NiSrO3 [Pm-3m, #221] | r²SCAN+U | perceptual lightness L* 64 | a* (CIELAB colour) 11 | b* value 7 | colour coordinate C* (CIELAB) 13
NiNdSb2 [P4/nmm, #129] | r²SCAN | perceptual lightness L* 73 | a* (CIELAB colour) 2 | b* value -6 | colour coordinate C* (CIELAB) 6
GaPtMg6 [I4/mmm, #139] | r²SCAN | perceptual lightness L* 93 | a* (CIELAB colour) -2 | b* value 4 | colour coordinate C* (CIELAB) 4
PtMgY [Pnma, #62] | r²SCAN | perceptual lightness L* 82 | a* (CIELAB colour) -3 | b* value 7 | colour coordinate C* (CIELAB) 8
Ba4LaZr3O12 [Im-3m] | r²SCAN | perceptual lightness L* 36 | a* (CIELAB colour) -3 | b* value -5 | colour coordinate C* (CIELAB) 6
RuBaGe3 [I4mm, #107] | r²SCAN | perceptual lightness L* 78 | a* (CIELAB colour) 3 | b* value 15 | colour coordinate C* (CIELAB) 15
GaAg4Mg3 [I4/mmm, #139] | r²SCAN | perceptual lightness L* 86 | a* (CIELAB colour) -1 | b* value -6 | colour coordinate C* (CIELAB) 6
Ag3Pd2Sr [P6/mmm, #191] | r²SCAN | perceptual lightness L* 76 | a* (CIELAB colour) 2 | b* value 10 | colour coordinate C* (CIELAB) 11
USbSe [P4/nmm] | r²SCAN+rVV10 | perceptual lightness L* 63 | a* (CIELAB colour) 9 | b* value -4 | colour coordinate C* (CIELAB) 10
Rh2Si [Pnma] | r²SCAN | perceptual lightness L* 80 | a* (CIELAB colour) 0.00 | b* value 5 | colour coordinate C* (CIELAB) 5
Sc5BeAl4 [P4/mmm] | r²SCAN | perceptual lightness L* 80 | a* (CIELAB colour) -1 | b* value 2 | colour coordinate C* (CIELAB) 2
RhNb3C [Cmcm, #63] | r²SCAN | perceptual lightness L* 80 | a* (CIELAB colour) 0.00 | b* value 4 | colour coordinate C* (CIELAB) 4